First-principles data

compound, space group, method, result
rocksalt boron phosphide, -, DFT-PBEsol, unit cell volume 79.04 Å³; number of formula units Z 4; volume per atom 9.880 Å³
Ag2Cu4AsPS8, Pm, DFT-HSE06, unit cell volume (16 atoms) 309.8 Å³
CSe2, Pnma, r2SCAN+D3(BJ), unit cell volume 350.7 Å³; number of atoms in the cell 12
HfTiMnRh, #99, DFT-r2SCAN, unit cell volume 60.13 Å³; number of atoms in the cell 4
smithsonite (zinc carbonate), -, DFT-HSE06, unit cell volume (hexagonal axes) 284.1 Å³; number of formula units Z 6
B2 CoAl, Pm-3m, DFT-PBE, unit cell volume (2 atoms) 23.19 Å³; volume per atom 11.59 Å³
Ag2PbSiS4, #12, DFT-PBE, unit cell volume 354.4 Å³; number of formula units Z 2
TaSe4, #124, DFT-PBEsol, unit cell volume 220.4 Å³; number of formula units Z 2; volume per atom 22.04 Å³
TbRh2Zn, #225, DFT-PBE, unit cell volume 270.7 Å³; number of formula units Z 4
Rb2Ba6CuTa3Nb6O30, P2/m, DFT-r2SCAN, unit cell volume (48 atoms) 740.2 Å³; volume per atom 15.42 Å³
Cd3Hg5S8, #156, DFT-PBE, unit cell volume 416.3 Å³; number of formula units Z 1
CoSI, #12, r2SCAN+rVV10, unit cell volume (Z = 4) 261.4 Å³; volume per atom 21.78 Å³